δ-Al₃Ni₂ (space group P3̄m1, #164) was studied in r2SCAN, where its volume of the unit cell (Z = 1) equals 67.45 Å³.

Within LDA, Mo₃NbTe₈ (space group P6̄m2, #187) is found to have a volume of the unit cell of 296.8 Å³ and a number of formula units Z of 1.

Nb3W3Al2 (space group R32) was studied in PET-OMAD-S (machine-learned potential), where its cell volume (hexagonal axes, Z = 3) equals 385.2 Å³ and its volume per atom equals 16.05 Å³.

Ca₄Zn₂N₂BiSb (space group Pm, #6) was studied in PBEsol, where its volume of the unit cell (10 atoms) equals 216.2 Å³.

Within PBE, Mo5Ge3 (space group P63/mcm) is found to have a conventional cell volume (16 atoms) of 247.5 Å³ and a volume per atom of 15.47 Å³.

Within rigid-ion Morse (force field), Ge₂SnSiO₈ (space group Pmmm, #47) is found to have a conventional cell volume (12 atoms) of 117.4 Å³.

rhombohedral CrLaO₃ was studied in MACE-MPA-0 (machine-learned potential) (remark: not the ground state), where its conventional cell volume (hexagonal axes, Z = 6) equals 368.5 Å³.

Within PBEsol, TiSnO4 (space group P2/c) is found to have a volume of the conventional unit cell (12 atoms) of 132.2 Å³ and a volume per atom of 11.02 Å³.

Pb₂NaRbBr₆ (space group P4/mmm, #123) was studied in LDA, where its conventional cell volume (10 atoms) equals 380.8 Å³.

Within PBE, ScF₃ (space group Pm3̄m, #221) is found to have a unit-cell volume (Z = 1) of 67.00 Å³.

Within HSE06, Ga₂Mg₃O₆ (space group C2/m, #12) is found to have a unit cell volume of 215.8 Å³ and a number of atoms in the cell of 22.

Within r2SCAN, In₃ZnLa₃ (space group C2/m, #12) is found to have a volume of the unit cell of 833.3 Å³ and a number of formula units Z of 4.

Within PBEsol, HgCd₂Te₃ (space group Pmn2₁, #31) is found to have a cell volume V of 411.3 Å³ and a number of formula units Z of 2.

CaZn2N2 (space group P-3m1) was studied in HSE06+D3, where its cell volume (Z = 1) equals 59.25 Å³ and its volume per atom equals 11.85 Å³.

CdSnSeTe (space group P4/nmm, #129) was studied in LDA, where its volume of the conventional unit cell equals 208.7 Å³ and its number of formula units Z equals 2.

Within SG4, RuNiCuAl3 (space group Amm2) is found to have a cell volume V (12 atoms) of 156.1 Å³ and a volume per atom of 13.01 Å³.

Within r2SCAN, Bi₂Zr₆Te (space group Amm2, #38) is found to have a unit-cell volume (18 atoms) of 423.4 Å³.

Within MEAM (force field), PtNi5 (space group P-3m1) is found to have a cell volume (6 atoms) of 71.09 Å³.

GaZr₂P (space group R3̄m, #166) was studied in BLYP, where its cell volume (hexagonal axes) equals 245.6 Å³, its number of formula units Z equals 3 and its volume per atom equals 20.47 Å³.

Within r2SCAN+D3(BJ), C2H8ClN5O (space group P-1) is found to have a cell volume V (Z = 2) of 318.3 Å³.

Within r2SCAN, Rb4Ac3PuO8 (space group R-3m) is found to have a unit cell volume (hexagonal axes) of 991.7 Å³ and a number of formula units Z of 3.

Within PBEsol, MnCO₃ (space group P2/c, #13) (remark: not the ground state) is found to have a unit cell volume of 104.7 Å³, a number of atoms in the cell of 10 and a volume per atom of 10.47 Å³.

NbMoCuAl3 (space group P63mc) was studied in PBEsol, where its cell volume (Z = 2) equals 171.6 Å³.

WTe₃O₁₂ (space group P1̄, #2) was studied in r2SCAN+rVV10, where its conventional cell volume (16 atoms) equals 185.0 Å³.

TiWMoAl (space group F-43m) was studied in PBEsol, where its conventional cell volume equals 244.6 Å³ and its number of formula units Z equals 4.

Within WC, ZnBeTe₂ (space group P4̄m2, #115) is found to have a volume of the unit cell (Z = 1) of 99.38 Å³ and a volume per atom of 24.84 Å³.

WTeSe (space group P6₃mc, #186) was studied in LDA, where its unit-cell volume (Z = 2) equals 130.4 Å³.

Au₄Pt₇Mg₃ (space group Cmmm, #65) was studied in r2SCAN, where its cell volume V (28 atoms) equals 444.9 Å³.

InAu₅Cu₂ (space group I4/mmm, #139) was studied in r2SCAN, where its volume of the conventional unit cell equals 265.1 Å³ and its number of atoms in the cell equals 16.

Within r2SCAN, Ti2Ru3Sb2 (space group R3m) is found to have a volume of the conventional unit cell (hexagonal axes) of 352.6 Å³ and a number of formula units Z of 3.

Within r2SCAN, Sr2CaHf2Ta2O12 (space group P1) is found to have a cell volume V (Z = 1) of 255.4 Å³.

geikielite (MgTiO3) (space group R-3) was studied in MACE-MPA-0 (machine-learned potential), where its unit cell volume (hexagonal axes) equals 319.1 Å³ and its number of atoms in the cell equals 30.